First-principles data

Within EAM (force field), tetragonal Co6 Cu1 Fe5 Pt2 [P4mm, No. 99] is found to have a unit cell volume of 161.5 Å³ and a number of atoms in the cell of 14.

Within GGA-PBEsol, ScIn2Ga2N5 [R3m] is found to have a unit cell volume (hexagonal axes, 30 atoms) of 407.7 Å³ and a volume per atom of 13.59 Å³.

orthorhombic CaCl2 [Pnnm, No. 58] was studied in SCAN, where its unit cell volume (6 atoms) equals 166.9 Å³.

Within MACE-MPA-0 (machine-learned potential), tetragonal Ge1 Hf1 Ru2 [P4/mmm, No. 123] is found to have a unit cell volume of 61.18 Å³ and a number of atoms in the cell of 4.

Within r²SCAN, tetragonal Ga2 N4 Zn1 Zr1 [I-42m, No. 121] is found to have a unit cell volume of 199.5 Å³ and a number of atoms in the cell of 16.

Within r²SCAN, Ca6PdAg5 [Cmmm] is found to have a unit cell volume (24 atoms) of 585.8 Å³.

Within rev-vdW-DF2, orthorhombic Ge2 S1 Se1 [Pmn21, No. 31] is found to have a unit cell volume (8 atoms) of 177.5 Å³.

orthorhombic Nb1 Ru1 [Cmcm, No. 63] was studied in GGA-PBEsol, where its unit cell volume (Z = 4) equals 126.3 Å³.

Within r²SCAN, trigonal O15 Sb2 Sr5 Ta2 [P3m1, No. 156] is found to have a unit cell volume (Z = 1) of 320.7 Å³.

Li10Hf2MoN8 [P21/m] was studied in HSE, where its unit cell volume (42 atoms) equals 413.7 Å³.

NbCu2Al [P4/mmm] was studied in MACE-MPA-0 (machine-learned potential), where its unit cell volume equals 55.55 Å³ and its number of formula units Z equals 1.

orthorhombic Cd1 Cu2 Si1 Te4 [Ama2, No. 40] was studied in GGA-PBEsol, where its unit cell volume (32 atoms) equals 877.1 Å³.

Within optB88-vdW, monoclinic Ge4 Hf1 Lu1 [Pm, No. 6] is found to have a unit cell volume of 117.6 Å³ and a number of formula units Z of 1.

tetragonal Ba5 Ga1 [P4/mmm, No. 123] was studied in PET-MAD-S 1.6 (machine-learned potential), where its unit cell volume (6 atoms) equals 312.9 Å³.

heazlewoodite (Ni3S2) was studied in GGA-PBEsol, where its unit cell volume (hexagonal axes) equals 192.4 Å³, its number of atoms in the cell equals 15 and its volume per atom equals 12.83 Å³.

Within r²SCAN, orthorhombic N1 Nb3 [Cmcm, No. 63] is found to have a unit cell volume of 243.4 Å³ and a number of atoms in the cell of 16.